Ba2HgTeO6 (space group C2/m) by DFT (r2SCAN) -> electron effective mass 0.54 m_0